Simulation summary

SrMg4Pd [Pmma] / r²SCAN / formation energy -0.32 eV per atom
Ca3Y [P4/nmm] / PBEsol / formation energy 0.03 eV per atom
rubidium hydrosulfide [Cmcm] / BLYP (remark: doubtful: it includes the strain energy of another functional's geometry) / formation energy -0.81 eV per atom [experimental value: RbHS (R-3m): formation enthalpy = -62.4 kcal/mol (298 K)]
BaSrAs2 [P-6m2] / MS2 (remark: doubtful: it includes the strain energy of another functional's geometry) / formation energy -1.16 eV per atom
Li2ScO2F [P-3m1] / r²SCAN / formation energy -3.22 eV per atom
Au3Zn [P-6m2] / HSE06 (remark: doubtful: it includes the strain energy of another functional's geometry) / formation energy -0.10 eV per atom
CsK5P2 [P3m1] / PBEsol / formation energy -0.22 eV per atom
Bi7WAs8S24 [P1] / r²SCAN+rVV10 / formation energy -0.25 eV per atom
W2Pt3 [I4/mmm] / PBEsol / formation energy -0.27 eV per atom
DyY2In3Te6 [C2/m] / r²SCAN+rVV10 / formation energy -1.14 eV per atom
Ba3BiFe2O9 [P-3m1] / r²SCAN+U / formation energy -2.16 eV per atom
Zr6Ga2P [P-62m] / PET-OMat-S (machine-learned potential) / formation energy -0.70 eV per atom
Mo4TeSSe6 [Cm] / rVV10 / formation energy -0.58 eV per atom
LaTi0.25Ga0.75O3 [Pnma], random alloy / r²SCAN+U / formation energy -3.18 eV per atom
Nb4Rh [R-3m] / r²SCAN / formation energy -0.18 eV per atom
Ta3NbC5 [Cm] / vdW-DF-cx (remark: doubtful: it includes the strain energy of another functional's geometry) / formation energy -0.19 eV per atom
InGeS3 [C2/m], sheet, 1 layer / r²SCAN+D3(BJ)-ATM / formation energy -0.52 eV per atom
K2CaMgBr6 [P21/c] / r²SCAN+rVV10 / formation energy -2.00 eV per atom
iridium trisilicide [P63mc] / rVV10 / formation energy 0.18 eV per atom
BaLaAu2Zn2 [P-3m1] / mBEEF / formation energy -0.72 eV per atom
tetragonal yttrium disilicide / PBEsol / formation energy -0.63 eV per atom
CaAuZnSi2 [I-4m2] / r²SCAN / formation energy -0.46 eV per atom
Ho2Pd2Pb [P4/mbm] / r²SCAN / formation energy -0.93 eV per atom
NaCl-type holmium nitride / revTPSS / formation energy -1.83 eV per atom [experimental value: formation enthalpy = -356 kJ/mol, or -1.84 eV/atom (rock salt)]